Cs$_{2}$TlPaF$_{8}$ [I$\bar{4}$m2, no. 119] was studied in r2SCAN, where its unit cell volume equals 510.7 Å³ and its number of atoms in the cell equals 24. Within PET-OMAD-S (machine-learned potential), Cs$_{3}$SrPb$_{2}$Cl$_{9}$ [P$\bar{3}$m1, no. 164] is found to have a cell volume V of 535.1 Å³, a number of formula units Z of 1 and a volume per atom of 35.67 Å³. KLi2LuSb2 [P-3m1, #164] was studied in r2SCAN, where its unit cell volume equals 160.4 Å³ and its number of atoms in the cell equals 6. rutile-type ZrO2 [P42/mnm] was studied in PET-MAD-S 1.6 (machine-learned potential), where its unit cell volume equals 77.16 Å³ and its number of atoms in the cell equals 6. Within r2SCAN+rVV10, Ca3AsBr3 [Pm-3m] is found to have a unit-cell volume (7 atoms) of 204.2 Å³ and a volume per atom of 29.17 Å³. Within r2SCAN, BaTb$_{2}$MgO$_{5}$ [Immm, no. 71] is found to have a unit cell volume of 249.7 Å³ and a number of formula units Z of 2. PrVO$_{3}$ [Pm$\bar{3}$m, no. 221] was studied in r2SCAN (remark: doubtful), where its unit-cell volume equals 57.95 Å³, its number of atoms in the cell equals 5 and its volume per atom equals 11.59 Å³. iron diboride (FeB$_{2}$) [P6/mmm, no. 191] was studied in LDA (remark: doubtful), where its unit-cell volume (3 atoms) equals 20.44 Å³. PbCd$_{3}$Se$_{2}$Te$_{2}$ [Pmm2, no. 25] was studied in PBEsol, where its conventional cell volume equals 269.7 Å³ and its number of formula units Z equals 1. Within PBEsol, Hg$_{2}$Be$_{2}$SeTe$_{3}$ [P3m1, no. 156] is found to have a cell volume V of 213.7 Å³ and a number of formula units Z of 1. Within r2SCAN, Gd3Y2Pt2Ge [I-42m] is found to have a cell volume V (32 atoms) of 796.2 Å³. Within PBEsol+U, MgZnRh$_{4}$O$_{8}$ [F$\bar{4}$3m, no. 216] is found to have a volume of the conventional unit cell (56 atoms) of 607.8 Å³. MgSO4·5H2O [P-1] was studied in r2SCAN+rVV10, where its volume of the unit cell equals 349.9 Å³ and its number of atoms in the cell equals 42. Within r2SCAN+rVV10, La$_{3}$ZrSb$_{5}$ [P6$_{3}$/mcm, no. 193] is found to have a cell volume (Z = 2) of 512.1 Å³ and a volume per atom of 28.45 Å³. AlB2-type lutetium diboride was studied in PBE, where its cell volume V equals 33.50 Å³ and its number of formula units Z equals 1. barium hexafluorotitanate (BaTiF$_{6}$) [Cmme, no. 67] was studied in SCAN+rVV10, where its volume of the unit cell (32 atoms) equals 432.7 Å³. Within r2SCAN, Hf$_{4}$Pt$_{3}$Co [Pm, no. 6] is found to have a unit-cell volume of 143.6 Å³, a number of formula units Z of 1 and a volume per atom of 17.95 Å³. Within r2SCAN, PbGe [F-43m] is found to have a unit cell volume of 257.4 Å³ and a number of atoms in the cell of 8. TiSiO4 [P2] was studied in rigid-ion Morse (force field), where its unit cell volume (18 atoms) equals 279.8 Å³ and its volume per atom equals 15.55 Å³. Within rev-vdW-DF2, PtMoSe$_{4}$ [P3m1, no. 156] is found to have a conventional cell volume (Z = 1) of 128.7 Å³ and a volume per atom of 21.45 Å³. Na$_{3}$Sr$_{2}$NbSe$_{6}$ [C2/m, no. 12] was studied in r2SCAN+rVV10, where its unit cell volume equals 622.1 Å³, its number of formula units Z equals 2 and its volume per atom equals 25.92 Å³. La3YO6 [Cm] was studied in PBEsol, where its unit cell volume equals 306.0 Å³ and its number of atoms in the cell equals 20. RhRuF6 [R-3] was studied in r2SCAN, where its unit-cell volume (hexagonal axes) equals 288.0 Å³, its number of atoms in the cell equals 24 and its volume per atom equals 12.00 Å³. Na$_{5}$Al$_{3}$F$_{14}$ [P4/mnc, no. 128] was studied in MS2, where its cell volume V equals 504.7 Å³ and its number of atoms in the cell equals 44.